Simulation summary

According to r²SCAN, langasite-type Ca$_{3}$Ga$_{3}$NbSi$_{2}$O$_{14}$ has an energy separation ΔE to the next valence band of 0.00 eV. At the r2SCAN with spin–orbit coupling level, electron transport in RhAsTe [P2$_{1}$3] (remark: The undoped crystal's own electrons and holes change the coefficient by 10 μV/K or more up to 10¹⁸ per cm³ at 600 K and up to 10²⁰ at 900 K, and the second set's often at heavier doping and lower temperature too. Those values, of which some even have their sign reversed, hang on the gap, and on giving electrons and holes the same relaxation time. r2SCAN usually makes a gap too narrow. HSE06 gives these bands a gap of 0.96 eV) shows a S (900 K, doping 1e+18 cm⁻³) of 163 μV/K, a S (900 K, doping 1e+19 cm⁻³) of -144 μV/K, a S (900 K, doping 1e+20 cm⁻³) of -389 μV/K and a S (900 K, doping 1e+21 cm⁻³) of -206 μV/K. According to r²SCAN, Sc$_{3}$Pd$_{12}$Al [P4/mmm] has an elastic constant C$_{11}$ of 203 GPa, an elastic constant C$_{12}$ of 141 GPa, an elastic constant C$_{13}$ of 147 GPa, an elastic constant C$_{33}$ of 204 GPa, an elastic constant C$_{44}$ of 89.9 GPa and an elastic constant C$_{66}$ of 85.4 GPa. According to PBEsol, BaPbSe$_{2}$ [P6$_{3}$/mmc] has a cell volume per atom of 31.5 A^3/atom.